DFT results

At the PET-OMat-S (machine-learned potential) level, ordered TiVSi₂As₁.₅P₀.₅ (I4mm) shows a lowest optical phonon frequency at Γ (imaginary shown as negative) of 120.3 cm^-1. According to r²SCAN, B2 Ir5 Mg3 (P4/mbm) has a density of states at the Fermi energy including spin-orbit interaction of 0.38 per eV per atom and a cohesive energy including spin-orbit coupling of 5.41 eV/atom. At the r²SCAN level, B3 Co10 Ge1 (Fm3̄m) shows a calculated energy gap of 0.0 eV. According to HISS, C1 V2 (P3̄m1) (uniaxially strained by +2.4% along [112̄0]) (remark: doubtful: the cells may differ in a second way, such as a distortion that only some of them made, so their differences needn't come from the stated change) has a lowest optical phonon frequency at Γ (imaginary shown as negative) of 251.8 cm^-1. At the r2SCAN+rVV10 level, Ag1 Nb1 S4 Tl2 (Fddd) shows a Nb quadrupolar coupling constant C_Q (absolute value) of 11.8 MHz, a position of the highest-frequency peak in the niobium NQR spectrum of 1.90 MHz, a zz component of the S electric-field-gradient tensor in its principal axis system of 5.36 ×10²¹ V/m², a (V_xx − V_yy)/V_zz at the S site of 0.28, a S quadrupolar coupling constant C_Q (absolute value) of 8.99 MHz and a position of the highest-frequency peak in the sulfur NQR spectrum of 4.55 MHz. According to r²SCAN, Cu1 Ge1 P3 Si1 (Cc) has a cell volume per atom of 18 Å^3/atom. At the r²SCAN level, B2 Ca1 Ge1 O6 (R3̄) (T = 600 K) shows a percentage ratio of third-order to harmonic forces under classical thermal sampling of 18, a percentage contribution of four-phonon processes to the scattering of heat-carrying phonons of 7 and a percent of lattice heat conduction due to interband phonon tunneling of 8. At the PBEsol with spin–orbit coupling level, Au3 In1 Pd4 (I4/mmm) shows a ħω_p,a of 3.9 eV and a Drude plasma energy ħω_p in the c direction of 4.1 eV. At the r2SCAN+rVV10 level, C₆H₁₈Cl₄N₂Pt (P2₁/c) shows an elastic constant C46 of 0.8 GPa. According to r²SCAN, Li1 Nd1 O6 Ti2 (Pmc2₁) (T = 600 K) has a phonon thermal conductivity (κ_ph) of 2.6 W/m·K, a k_L (no isotope scattering) of 2.6 W/m·K, a phonon thermal conductivity for a grain size of 100 nm of 2.2 W/m·K, a lattice thermal diffusivity α_L of 0.77 mm²/s, an isochoric volumetric heat capacity of 3.41 MJ/(m³ K) and an anharmonic phonon line width in % of frequency (heat-capacity-weighted average) of 6.7. At the r²SCAN level, Ge1 V1 Zr1 (I4/mmm) shows a lowest optical phonon frequency at Γ (imaginary shown as negative) of 128.2 cm^-1. At the HSE06 with spin–orbit coupling level, electrons in GeSiS3 (P21/c) shows a S at carrier concentration 1e+18 cm⁻³ and T = 900 K of -580 μV K⁻¹, a S at carrier concentration 1e+19 cm⁻³ and T = 900 K of -383 μV K⁻¹, a S at carrier concentration 1e+20 cm⁻³ and T = 900 K of -197 μV K⁻¹ and a S at carrier concentration 1e+21 cm⁻³ and T = 900 K of -63 μV K⁻¹. At the r2SCAN+rVV10 level, C₆H₈N₂O (P2₁/c) shows a calculated energy gap of 3.4 eV. At the HSE06 level, the (301̄) facet of Cd2 O1 S1 (Cm) (terminated by CdOS (out of CdO₂S₂) over Cd, from the bulk band edges) shows an E_vac − E_CBM of 5.4 eV. At the a dielectric-dependent hybrid with spin–orbit coupling level, the interface of BaSnO₃ with BaSnₓTi₁₋ₓO₃ (x = 0.75), coherently strained to (001)-oriented BaSnO₃ (remark: this method failed a lab check: barrier for electrons) shows a barrier height for electrons going from the first layer to the second layer of 1.322 eV. According to r2SCAN+rVV10, SrAgBr6 (P-1) has an E(VB) − E(VB−1) in the spin channel of the valence-band maximum of 0.31 eV. According to HSE06 with spin–orbit coupling, n-type conduction in Ca₅(AsO₄)₃F (calcium arsenate fluoride) (P1̄) has a highest power factor normalised by the relaxation time at 300 K of 2.9 ×10¹⁰ W/(m K² s), a highest power factor normalised by the relaxation time at 600 K of 7.7 ×10¹⁰ W/(m K² s) and a highest power factor normalised by the relaxation time at 900 K of 14 ×10¹⁰ W/(m K² s). At the r2SCAN with HSE06's shift level, non-crystalline SiC₁.₁₀₃N₀.₄₆₂ (mass density 2.708 g cm⁻³) (remark: a learned potential made the glass; this method failed a lab check: refractive index) shows an optical constant n at 633 nm of 2.683. According to r2SCAN+SOC, the (111) facet of In2 Rh1 (Fm3̄m) (d_slab = 10.9 Å) has a surface formation energy of 0.9 J/m². According to r2SCAN with spin–orbit coupling, Cu2InGaTe4 (I-4) (remark: The undoped crystal's own electrons and holes change the coefficient by 10 μV/K or more up to 10¹⁸ per cm³ at 600 K and up to 10¹⁹ at 900 K, and the second set's often at heavier doping and lower temperature too. Those values, of which some even have their sign reversed, hang on the gap, and on giving electrons and holes the same relaxation time. r2SCAN usually makes a gap too narrow. HSE06 gives these bands a gap of 1.00 eV) has an intrinsic σ/τ at 300 K of 0.00011 ×10¹⁸ per Ω m s, an intrinsic σ/τ at 600 K of 0.027 ×10¹⁸ per Ω m s and an intrinsic σ/τ at 900 K of 0.23 ×10¹⁸ per Ω m s. At the r²SCAN level, NaBO2 (Cmc21) (-1.5% uniaxial strain along [010]) shows a lowest optical phonon frequency at Γ (imaginary shown as negative) of 46.42 cm^-1. According to HSE06, AlAs(110) [F4̄3m]/SiGe(110) [F4̄3m] (remark: not checked against measurements) has a barrier height for holes going from the film to the substrate of -0.89 eV and a barrier height for electrons going from the substrate to the film of 0.06 eV. According to r²SCAN, Mg14TiCu (P-6m2) has an elastic constant C11 of 74.9 GPa, an elastic constant C12 of 38.4 GPa, an elastic constant C13 of 18.2 GPa, an elastic constant C33 of 104 GPa and an elastic constant C44 of 26.8 GPa. At the HSE06 with spin–orbit coupling level, holes in Ca2 Hf1 O6 Sn1 (P2₁/c) shows a highest power factor normalised by the relaxation time at 300 K of 23 ×10¹⁰ W/(m K² s), a highest power factor normalised by the relaxation time at 600 K of 28 ×10¹⁰ W/(m K² s) and a highest power factor normalised by the relaxation time at 900 K of 28 ×10¹⁰ W/(m K² s). At the HSE06 level, AlB2-type VB2 (P6/mmm) shows a formation energy of -0.8 eV/atom. In the lab, VB2 (P6/mmm) shows a formation enthalpy of -203.67 kJ/mol (298 K). At the r²SCAN level, B4 Mn1 Nd1 (Pbam) shows a zz component of the Mn electric-field-gradient tensor in its principal axis system of -4.60 ×10²¹ V/m², a (V_xx − V_yy)/V_zz at the Mn site of 0.71, a Mn quadrupolar coupling constant C_Q (absolute value) of 36.7 MHz and a position of the highest-frequency peak in the manganese NQR spectrum of 10.2 MHz. At the HSE06 level, As on Ga's site next to As on Ga's site in zinc-blende GaAs (F-43m) (remark: the host may rearrange around As_Ga–As_Ga(0); shallow levels aren't counted) shows a most negative stable charge state of 0 e. At the r2SCAN+U level, Bi5 Fe1 O15 Ti3 (P2₁) shows an energy above the ground-state hull of 10 meV atom⁻¹, a density of 8.00 g/cc and an energy of formation including the spin-orbit interaction of -2.047 eV/atom. At the r²SCAN level, C1 Si1 Y3 (Pm3̄m) (using the Sc₃SiC cell parameters) shows an average DOS within approximately ±0.2 eV of the Fermi level of 0.306 states/eV per atom. At the r²SCAN level, Ni2 Sn1 Sr1 (P6₃/mmc) shows a Bader partial charge averaged over Sr sites of 1.37 e, a Bader partial charge averaged over Ni sites of -0.55 e and a Bader partial charge averaged over Sn sites of -0.27 e. At the r²SCAN level, In1 La1 Rh2 (P6₃/mmc) shows a (ρλ)_max (worst transport axis) of 19.4 ×10⁻¹⁶ Ω m². According to r2SCAN with spin–orbit coupling, C16H12F5NO2 (P21) has a r²SCAN bandgap including SOC of 3.10 eV.